We ran HSE12 on MnCo2Al (Fm-3m) (remark: doubtful) and found that its bulk modulus is 103 GPa.

When MoSi2-type PdZr2 is calculated with r²SCAN, the resistivity at 300 K (a) is 20 μΩ cm and the resistivity at 300 K (c) is 23 μΩ cm.